We ran DFT (r2SCAN) on orthorhombic Ga3Zn5Ca2 [Ibam] and found that its plasma frequency is 5.41 eV, its rms Fermi velocity is 7.75 ×10⁵ m/s, its resistivity times mean free path is 13.7 ×10⁻¹⁶ Ω m², its lowest plasma frequency is 5.16 eV, its highest plasma frequency is 5.87 eV and its resistivity times mean free path along best axis is 12.5 ×10⁻¹⁶ Ω m².
We ran DFT-PBEsol on Cu3Pd3C2 [R32] and found that its density is 9.245 g/cm³, its mean distance to the nearest neighbour is 1.982 Å, its lattice constant a is 5.003 Å, its lattice constant c is 13.27 Å and its mean distance from the Pd site to its 2 nearest neighbours is 2.014 Å.
We ran MACE-MPA-0 (machine-learned potential) on SrNiSi [P4/nmm] and found that its highest zone-centre vibration of the computed cell is 296.0 cm⁻¹.
When SrZrTeO6 [P312] is calculated with r2SCAN + SOC, the valence spin splitting is 0.00 meV and the conduction spin splitting is 0.00 meV.
We ran r2SCAN+rVV10 on CsCu2ICl2 [P21/m] and found that its shear modulus is 7.5 GPa, its Young's modulus is 20.0 GPa, its Poisson ratio is 0.33, its density is 4.61 g/cm³, its hydrostatic bulk modulus is 18.0 GPa and its universal anisotropy index is 2.1.
We ran DFT (r2SCAN) on Fe2IrGa [F-43m] and found that its electrons per atom (filled shells, Ga 4p) is 2.7 and its band centre from the Fermi level (filled shells, Ga 4p) is -4.32 eV.
We ran r2SCAN+U+rVV10 and HSE06 on K2WCl6 [C2/m] and found that its strongest infrared line is 315 cm-1, its strongest infrared line's intensity is 246 km/mol, its total infrared intensity is 1108 km/mol and its highest polar longitudinal frequency is 344 cm-1.
We ran DFT (r2SCAN) on trigonal Zn2SrCs3F9 [P-3m1] and found that its hole mass (in the ab plane) is 2.8 m_e and its hole mass (along c) is 3.0 m_e.
We ran hybrid DFT (HSE06) on trigonal Al3Cu2 [P-3m1] and found that its volume is 15 Å³/atom.
When tetragonal Nb5Ge3 is calculated with AM05, the formation energy is -0.6 eV/atom.
When hexagonal CrW4NbN6 [P-6m2] (FM state) is calculated with DFT-PBEsol, the density of states within about 0.4 eV of the Fermi level is 0.575 states/eV per atom, the spin polarisation near the Fermi level is 7.45 %, the shear modulus (Hill average) is 183.1 GPa, the Young's modulus (Hill average) is 469.9 GPa, the elastic constant C11 is 634.5 GPa and the elastic constant C12 is 168.7 GPa.
We ran r2SCAN shifted to the HSE06 gap on tetragonal IrRb4O5 [I4] and found that its calculated onset above band gap is 0.04 eV, its onset of direct absorption at 10 per μm is 2.58 eV, its direct absorption at 589 nm is 0.00 per μm and its efficiency of an ideal solar cell 0.5 μm thick by direct absorption is 11.0 %.